formula, space group, method, formation energy [eV per atom]
Rb₂W₂O₇, P2₁/c, r²SCAN+U, -2.31
Sc6NiSb2, P-62m, r²SCAN, -0.70